First-principles data

HSE06 hybrid DFT run on cubic NaBC4N4 [Fd-3m, No. 227] finished: total magnetic moment per formula unit = 0.00 μB
r2SCAN+rVV10 run on cubic Bi2O3 [Ia-3, No. 206] finished: total magnetic moment per formula unit = 0.00 μB
GGA-PBEsol run on cubic BaSrNiVO6 [F-43m, No. 216] (remark: another spin order may be lower) finished: total magnetic moment per formula unit = 0.91 μB
revTPSS run on LaPd2Pt3 [P6/mmm] finished: total magnetic moment per formula unit = 0.00 μB
r2SCAN+rVV10 run on orthorhombic PN2H [P2_12_12_1, No. 19] finished: total magnetic moment per formula unit = 0.00 μB
DFT-LDA run on NiAs-type CrTe finished: total magnetic moment per formula unit = 3.66 μB
HSE06+D3 run on GeSb2S4 [R-3m] finished: total magnetic moment per formula unit = 0.00 μB
r2SCAN meta-GGA run on AuVO4 [C2/c] finished: total magnetic moment per formula unit = 0.00 μB
r2SCAN meta-GGA run on monoclinic Cu3HfO5 [Cm, No. 8] finished: total magnetic moment per formula unit = 0.00 μB
optB86b-vdW run on Rb2CuCl4 [Cmce] (remark: in its own antiferromagnetic order) finished: total magnetic moment per formula unit = 0.00 μB
GGA-PBE run on tetragonal V10RuPd4 [P4_2/mnm, No. 136] finished: total magnetic moment per formula unit = 0.00 μB
r2SCAN-L run on MnCu2Ga [P4/mmm] (remark: not the ground state) finished: total magnetic moment per formula unit = 3.15 μB
revTPSS run on Re8CrFeSi6 [I-42m] (remark: another spin order may be lower) finished: total magnetic moment per formula unit = 2.53 μB
HSE06 hybrid DFT run on monoclinic NbSbO5 [Cc, No. 9] finished: total magnetic moment per formula unit = 0.00 μB
r2SCAN meta-GGA run on cubic NdH2F [Fm-3m, No. 225] (remark: 4f moments left out) finished: total magnetic moment per formula unit = 0.00 μB
r2SCAN+rVV10 run on orthorhombic TlBiSCl2 [Pnma, No. 62] finished: total magnetic moment per formula unit = 0.00 μB
r2SCAN meta-GGA run on tetragonal MnFe4Ni5 [P4/m, No. 83] (remark: another spin order may be lower) finished: total magnetic moment per formula unit = 18.70 μB
r2SCAN+rVV10 run on Mn6NiAl [Pm-3] (remark: another spin order may be lower) finished: total magnetic moment per formula unit = 22.29 μB
r2SCAN meta-GGA run on hexagonal Co2P [P-6, No. 174] finished: total magnetic moment per formula unit = 0.00 μB
r2SCAN meta-GGA run on orthorhombic Cs2FeAs2 [Ibam, No. 72] finished: total magnetic moment per formula unit = 0.00 μB
r2SCAN+rVV10 run on tetragonal Cs2SrBr2Cl2 [I4/mmm, No. 139] finished: total magnetic moment per formula unit = 0.00 μB
r2SCAN+rVV10 run on monoclinic LiTl3Cl6 [P2_1/c, No. 14] finished: total magnetic moment per formula unit = 0.00 μB
r2SCAN meta-GGA run on monoclinic CuRuO4 [P2/c, No. 13] finished: total magnetic moment per formula unit = 1.00 μB
r2SCAN meta-GGA run on double perovskite Sr2GdRuO6 finished: total magnetic moment per formula unit = 0.00 μB
r2SCAN+rVV10 run on trigonal NiHfSe4 [P-3m1, No. 164] finished: total magnetic moment per formula unit = 0.00 μB
r2SCAN meta-GGA run on orthorhombic BaSn2O5 [Cmmm, No. 65] finished: total magnetic moment per formula unit = 0.00 μB
r2SCAN meta-GGA run on cubic Cu2FeAl [Fm-3m, No. 225] (remark: not the ground state) finished: total magnetic moment per formula unit = 3.13 μB
GGA-PBE run on Sr3Mn4Al4 [I-43m] (remark: another spin order may be lower) finished: total magnetic moment per formula unit = 10.20 μB
rSCAN run on normal spinel CoGa2O4 finished: total magnetic moment per formula unit = 0.00 μB
r2SCAN meta-GGA run on hexagonal KTi3Mo10S26 [P6_3/m, No. 176] (remark: the magnetic order is undecided) finished: total magnetic moment per formula unit = 0.00 μB
r2SCAN meta-GGA run on CsLi2Ba2MgF9 [P63/mmc] finished: total magnetic moment per formula unit = 0.00 μB
optB86b-vdW run on rhombohedral Cs2La2AsS2 [R-3m, No. 166] finished: total magnetic moment per formula unit = 0.47 μB